formula & space group & theory & result \\
\hline
ZrFeRu$_{2}$C & P4/mmm & DFT (r2SCAN) & energy above hull (E$_{hull}$) 127 meV per atom; E$_{coh}$ 6.39 eV per atom; density of states at the Fermi energy 0.24 per eV per atom; bare electronic specific heat coefficient γ 2.85 mJ/(mol K²); calculated density 9.21 g/cc \\
La$_{3}$MoC$_{3}$ & Cmcm & DFT (r2SCAN) & energy above hull (E$_{hull}$) 24 meV per atom; E$_{coh}$ 6.00 eV per atom; density of states at the Fermi energy 0.27 per eV per atom; bare electronic specific heat coefficient γ 4.55 mJ/(mol K²); calculated density 6.48 g/cc \\
CaPtIrO$_{6}$ & P$\bar{3}$1c & DFT (r2SCAN) & phonon entropy at 50 K 13.5 J/(mol K); phonon entropy at 100 K 43.2 J/(mol K); phonon entropy at 200 K 109.8 J/(mol K); phonon entropy at 298 K 168.3 J/(mol K); phonon entropy at 600 K 301.5 J/(mol K); phonon entropy at 1000 K 410.4 J/(mol K) \\
LaIr$_{2}$Si$_{2}$ & I4/mmm & DFT (r2SCAN) & Cp at 300 K 115.0 J/(mol K); heat capacity per unit mass at 300 K 0.198 J/g·K; electronic contribution to the heat capacity 1.0 J/(mol K) \\
V$_{3}$Se$_{2}$ & I4/mmm & PBEsol+DMFT & coefficient of the T-linear term in the electronic heat capacity 11.240 mJ/(mol K²) \\
ZnGa$_{5}$Al$_{6}$ & C2/m & DFT (r2SCAN) & energy above hull (E$_{hull}$) 82 meV per atom; E$_{coh}$ 3.02 eV per atom; density of states at the Fermi energy 0.36 per eV per atom; bare electronic specific heat coefficient γ 10.1 mJ/(mol K²); calculated density 4.89 g/cc \\
Sc4As3Se & Cmmm & r2SCAN, harmonic, at constant volume & molar heat capacity at constant volume at 298 K (harmonic, r²SCAN) 186.4 J/(mol K) \\
MnBSn & P2$_{1}$/m & PBEsol+DMFT & coefficient of the T-linear term in the electronic heat capacity 11.787 mJ/(mol K²) \\